compound & space group & case & theory & remark & result \\
\hline
Al$_{4}$O$_{8}$Si & C2/m, #12 & Al on the Si site & r2SCAN with HSE06 band edges & further charges may be stable & zero-phonon line (ZPL) for electron capture at q = 0 5.04 eV; structural relaxation energy after a defect of charge 0 captures an electron 1.33 eV; mean energy of the phonons coupled to electron capture by a center of charge 0 83 meV; Huang–Rhys factor (lower bound) for electron capture in the 0 charge state 16.1; classical barrier for nonradiative electron capture in the 0 charge state 2.57 eV; vertical emission energy for radiative electron capture by the 0 state 3.71 eV \\
L12 ThRh$_{3}$(110)/rhombohedral BiFeO$_{3}$(11$\bar{2}$0) interface & - & - & r2SCAN+rVV10 & - & minimum atom–atom distance between film and substrate 2.08 Å \\
LiMo$_{4}$Nd$_{2}$O$_{16}$Tl & C2/c, #15 & - & r2SCAN meta-GGA & - & V$_{zz}$ at the Li nucleus 0.156 ×10²¹ V/m²; asymmetry parameter of the electric field gradient at Li 0.34; modulus of the lithium nuclear quadrupole coupling e²Qq/h 0.151 MHz; Li NQR frequency ν$_{NQR}$ (highest line) 0.077 MHz; V$_{zz}$ at the Tl nucleus -10.7 ×10²¹ V/m²; asymmetry parameter of the electric field gradient at Tl 0.68 \\
C$_{5}$H$_{10}$N$_{2}$Te$_{2}$ & C2/c, #15 & - & r2SCAN+D3(BJ) & - & cell parameter a 10.62 Å; b lattice parameter 9.785 Å; length of lattice vector c 7.834 Å; crystal density 2.882 g/cc; mean nearest-neighbour distance 1.244 Å; conventional unit-cell parameter β 90.78 deg \\
TlHg2PuBr8 & P-1 & - & r2SCAN+rVV10 & - & site-projected magnetic moment of Pu 4.79 Bohr magnetons \\
CaIn$_{5}$Ni$_{2}$ & Immm, #71 & - & r2SCAN meta-GGA & - & interband part of Im ε(ω) at a photon energy of 0.5 eV 36; interband part of Im ε(ω) at a photon energy of 0.75 eV 43; interband part of Im ε(ω) at a photon energy of 1 eV 48; interband part of Im ε(ω) at a photon energy of 1.25 eV 36; interband part of Im ε(ω) at a photon energy of 1.5 eV 29; interband part of Im ε(ω) at a photon energy of 2 eV 18 \\
Mg$_{3}$Rh$_{2}$ & I4/mmm, #139 & - & r2SCAN meta-GGA & - & second-order elastic constant C$_{11}$ 167 GPa; second-order elastic constant C$_{12}$ 73.2 GPa; second-order elastic constant C$_{13}$ 68.7 GPa; second-order elastic constant C$_{33}$ 85.5 GPa; second-order elastic constant C$_{44}$ 64.8 GPa; second-order elastic constant C$_{66}$ 71.8 GPa \\
CoCrMg$_{14}$O$_{16}$ & Pmmm, #47 & - & r2SCAN+U & - & V/N 9.3 Å³ per atom \\
AsInPt$_{2}$ & P$\bar{6}$m2, #187 & (20$\bar{2}$1) surface plane & r2SCAN+rVV10 & - & surface energy per unit area 1.26 J m⁻² \\
K2ZrGe2O7 & C2/c & N on O's site, site 4e at 0 0.14 0.25, in the growth that favours it most & r2SCAN with HSE06 band edges & further charges may be stable & E$_{f}$(q = +3, E$_{F}$ = E$_{VBM}$) -1.92 eV; E$_{f}$(q = +1, E$_{F}$ = E$_{VBM}$) 1.79 eV; E$_{f}$(q = 0, E$_{F}$ = E$_{VBM}$) 2.76 eV; E$_{f}$(q = -1, E$_{F}$ = E$_{VBM}$) 5.11 eV \\
calcium ferrite-type CaAl$_{2}$O$_{4}$ & Pnma, #62 & Al self-interstitial & r2SCAN, against HSE06's band edges & - & ionisation energy of the defect's deepest level with respect to the closer band edge 2.38 eV \\
Sr2Sc4As3O2 & I4/mmm & - & r2SCAN meta-GGA & - & second-order elastic constant C$_{11}$ 177 GPa; second-order elastic constant C$_{12}$ 73.2 GPa; second-order elastic constant C$_{13}$ 34.4 GPa; second-order elastic constant C$_{33}$ 109 GPa; second-order elastic constant C$_{44}$ 45.0 GPa; second-order elastic constant C$_{66}$ 64.6 GPa \\
GeNbNi & Pnma, #62 & (100) surface plane, 6.2 Å thick film & r2SCAN meta-GGA & - & surface energy per unit area 2.71 J m⁻² \\
Cu$_{2}$WSe$_{4}$ (copper tungsten selenide) & I$\bar{4}$2m, #121 & - & r2SCAN with spin–orbit coupling & The undoped crystal's own electrons and holes change the coefficient by 10 μV/K or more up to 10¹⁸ per cm³ at 900 K, and the second set's often at heavier doping and lower temperature too. Those values hang on the gap, and on giving electrons and holes the same relaxation time. r2SCAN usually makes a gap too narrow. HSE06 gives these bands a gap of 1.89 eV & undoped electrical conductivity over relaxation time at 900 K 0.0035 ×10¹⁸ per Ω m s \\
KLaO$_{3}$Pd & C2/m, #12 & - & r2SCAN meta-GGA & - & electron mass parallel to the b-axis 0.18 m0; electron effective mass m$_{e}$* along the a direction 2.8 m0 \\
As$_{3}$BiIn$_{4}$ & P$\bar{4}$3m, #215 & - & r2SCAN meta-GGA & without LO-TO splitting & highest optical phonon frequency at Γ 198 cm^-1 \\